DFT results

We ran r²SCAN on tetragonal ZnPd₄La₂Ge₃ in #115 and found that its volume per atom is 19.4 Å^3/atom.

We ran r²SCAN+rVV10 on orthorhombic SnCaSr₂H₂ in #63 and found that its E_f is -0.74 eV atom⁻¹.